DFT results

Gd2ZrO5 (space group P21/c, no. 14) by r²SCAN -> energy above competing phases 37 meV/atom
Y5Si3C(10-10) surface (space group P63/mcm, no. 193), top layer Si, then Y by r²SCAN -> surface energy 1.38 J/m²
Hf6Co16Si7 (space group Fm-3m), (110) surface by RPBE -> adsorption energy of O by RPBE -2.31 eV, adsorption energy of C by RPBE 0.69 eV, adsorption energy of C less that of O by RPBE 2.997 eV
CrB-type nickel monoboride, -4.5% uniaxial strain along [010], other dimensions held by AM05 -> density of states within about 0.2 eV of the Fermi level 0.275 states/eV per atom, mean Fermi velocity 4.593 10⁵ m/s, energy relative to the unstrained cell 29.50 meV/atom, uniaxial stress, positive in tension -28.61 GPa
TiNbO3 (space group R-3, no. 148) by r2SCAN+U -> density 5.68 g/cm³, energy above competing phases 149 meV/atom
Y3Sb2S(11-20) surface (space group P-3m1, no. 164), 12.5 Å film by MVS -> work function 3.49 eV
Li3CrCl6 (space group R-3, no. 148) by r2SCAN+U -> nearest neighbours (Cr–Cl) 2.35 Å, nearest neighbours (Li–Cl) 2.45 Å
BaGa(PO4)2 (space group C2/m, no. 12) by HSE -> theoretical band gap 0.00 eV